W3Mo3Si2 (space group R32, No. 155) by HSE06 => unit-cell volume (hexagonal axes, 24 atoms) 348.9 Å³
BiAg2AsS4 (space group C2/m, No. 12) by PBEsol => unit-cell volume 314.6 Å³, number of formula units Z 2, volume per atom 19.66 Å³
Ti6Pd5Sn (space group Cmmm) by r2SCAN => unit-cell volume 385.2 Å³, number of atoms in the cell 24, volume per atom 16.05 Å³
Hf2TiSnS8 (space group C2/m) by MACE-MPA-0+D3(BJ) (machine-learned potential) => unit-cell volume 505.0 Å³, number of atoms in the cell 24, volume per atom 21.04 Å³
BiBa6Sb2At3 (space group C2/m, No. 12) by r2SCAN+rVV10 => unit-cell volume 1125 Å³, number of formula units Z 2
copper monoxide (space group P42/mmc, No. 131) by PBEsol => unit-cell volume 42.84 Å³, number of atoms in the cell 4
Al3Au4Zn (space group P4/mmm) by PBEsol => unit-cell volume (Z = 1) 126.8 Å³, volume per atom 15.85 Å³
Pd3MgO6 (space group Cmmm, No. 65) by r2SCAN+rVV10 => unit-cell volume (20 atoms) 217.2 Å³
ScNi4In (space group F-43m) by HISS => unit-cell volume (24 atoms) 316.6 Å³, volume per atom 13.19 Å³
LaAgSb (space group P-6m2) by r2SCAN => unit-cell volume 81.94 Å³, number of formula units Z 1, volume per atom 27.31 Å³
ZnCd2MgSe4 (space group P3m1, No. 156) by PBEsol => unit-cell volume 209.7 Å³, number of atoms in the cell 8, volume per atom 26.21 Å³
SbScSe2Te (space group Cm) by HSE06+D3(BJ) => unit-cell volume 522.5 Å³, number of atoms in the cell 20
LiY2AuO2Te2 (space group P-4m2) by PBEsol => unit-cell volume 153.3 Å³, number of formula units Z 1
Sn2Pd2CuAg3 (space group Amm2, No. 38) by PBEsol => unit-cell volume 264.8 Å³, number of formula units Z 2
PtCo2V2 (space group P4/mbm, No. 127) by r2SCAN => unit-cell volume (Z = 2) 122.3 Å³
Sr2AgPdNi2Au6 (space group C2) by MACE-MPA-0 (machine-learned potential) => unit-cell volume (24 atoms) 485.0 Å³
InPdPtSc (space group F-43m, No. 216) by PBEsol => unit-cell volume (Z = 4) 273.5 Å³
Sn2ZrHfO8 (space group Pm, No. 6) by r2SCAN => unit-cell volume 140.0 Å³, number of formula units Z 1, volume per atom 11.67 Å³
GaZnDy (space group P63/mmc, No. 194) by r2SCAN => unit-cell volume 119.2 Å³, number of formula units Z 2, volume per atom 19.86 Å³
A-lanthanum(III) oxide by PET-OMAD-S (machine-learned potential) (remark: doubtful: it relaxed to a cell whose proportions differ from the given one's by over 8%) => unit-cell volume (5 atoms) 79.20 Å³
TaYbBa2O6 (space group Fm-3m, No. 225) by BLYP => unit-cell volume (Z = 4) 626.8 Å³
In2Ga4Al6As3P9 (space group P1) by PBEsol => unit-cell volume 521.1 Å³, number of formula units Z 1
MoAlO3 (space group R-3, No. 148) by r2SCAN => unit-cell volume (hexagonal axes) 291.9 Å³, number of atoms in the cell 30
Zr2HfN4 (space group Pnma, No. 62) by r2SCAN+rVV10 => unit-cell volume (28 atoms) 325.1 Å³